First-principles data

crystal, symmetry, method, result
Nb2AsP, Pmn21, PBEsol, unit cell volume 133.2 Å³; number of formula units Z 2
orthorhombic Ta3Mn3Sb2, Pmm2, PET-OMat-S (machine-learned potential), cell volume V 134.8 Å³; number of atoms in the cell 8
tetragonal NiZn3, I4/mmm, HISS, cell volume 102.4 Å³; number of formula units Z 2
orthorhombic Hf2Ir5Si3, Cmc2_1, r²SCAN, volume of the conventional unit cell 598.4 Å³; number of atoms in the cell 40; volume per atom 14.96 Å³
hexagonal Cr3Fe3Ir2, P-6m2, LDA, conventional cell volume (Z = 1) 89.52 Å³
SnGe, C2/m, GFN1-xTB (tight binding), cell volume 158.2 Å³; number of atoms in the cell 8
tetragonal Mn2GaGe, P4/mmm, r²SCAN, unit cell volume 59.20 Å³; number of formula units Z 1
orthorhombic TiTaMoC3, Cmcm, r²SCAN, cell volume V (48 atoms) 501.1 Å³; volume per atom 10.44 Å³